Calculated properties

| crystal | space group | theory | result |
|---|---|---|---|
| tetragonal Be1 Cl4 Li2 | No. 82 | DFT (r2SCAN) | density 1.89 g/cm³; formation energy with respect to competing phases 20 meV atom⁻¹; cohesive energy per atom 3.62 eV atom⁻¹ |
| α-Hg2MoO4 | C2/c | DFT (r2SCAN) | density 8.10 g/cm³; formation energy with respect to competing phases -27 meV atom⁻¹; cohesive energy per atom 3.92 eV atom⁻¹ |
| orthorhombic Cs1 P1 Se4 Sr1 | No. 62 | r2SCAN+rVV10 | density 4.28 g/cm³; formation energy with respect to competing phases -22 meV atom⁻¹; cohesive energy per atom 3.66 eV atom⁻¹ |
| Cs2Rh3Nb3Te12 | Pm | r2SCAN+rVV10 | density 5.78 g/cm³; formation energy with respect to competing phases 41 meV atom⁻¹; cohesive energy per atom 4.09 eV atom⁻¹ |
| trigonal Ag1 Cl6 Fe1 Rb2 | No. 164 | r2SCAN+U+rVV10 | density 3.39 g/cm³; formation energy with respect to competing phases 33 meV atom⁻¹ |
| monoclinic Cu2 Na4 S3 | No. 8 | DFT (r2SCAN) | density 2.52 g/cm³; formation energy with respect to competing phases 38 meV atom⁻¹; cohesive energy per atom 3.25 eV atom⁻¹ |
| rhombohedral Ag1 Cd1 | No. 146 | DFT (r2SCAN) | density 9.58 g/cm³; formation energy with respect to competing phases 22 meV atom⁻¹; cohesive energy per atom 2.02 eV atom⁻¹; total DOS at the Fermi energy 0.23 per eV per atom |
| cubic Fe1 H6 K2 Mg1 | No. 225 | DFT (r2SCAN) | density 2.53 g/cm³; formation energy with respect to competing phases 114 meV atom⁻¹; cohesive energy per atom 2.36 eV atom⁻¹ |
| hexagonal As1 B1 Ta2 | No. 194 | DFT (PBE) | density 12.50 g/cm³; formation energy with respect to competing phases -5 meV atom⁻¹; cohesive energy per atom 7.06 eV atom⁻¹; total DOS at the Fermi energy 0.22 per eV per atom |
| monoclinic Be1 C2 N4 Zn1 | No. 8 | DFT (r2SCAN) | density 2.89 g/cm³; cohesive energy per atom 5.28 eV atom⁻¹ |
| monoclinic F6 Lu1 Rb3 | No. 14 | DFT (r2SCAN) | density 4.44 g/cm³; formation energy with respect to competing phases -2 meV atom⁻¹; cohesive energy per atom 4.73 eV atom⁻¹ |
| AgPdF3 | Pnma | DFT (r2SCAN) | density 6.45 g/cm³; formation energy with respect to competing phases -2 meV atom⁻¹; cohesive energy per atom 3.25 eV atom⁻¹ |